Simulation summary

r²SCAN+rVV10 run on lanthanum tin sulfide LaSn3S6 (space group P2_1/m) finished: Drude plasma energy ħΩ_p = 1.40 eV, √⟨v_F²⟩ = 2.11 ×10⁵ m/s, ρλ = 58.6 ×10⁻¹⁶ Ω m², ωp,min = 0.92 eV, maximum Drude plasma frequency = 1.75 eV, ρ0λ along the best axis = 41.3 ×10⁻¹⁶ Ω m²